Calculated properties

| Crystal | System | Functional | r2SCAN Ead(CO) [eV] |
|---|---|---|---|
| Cu3Au-type ScPt₃ | (111) surface plane, slab: large | r2SCAN | -2.095 |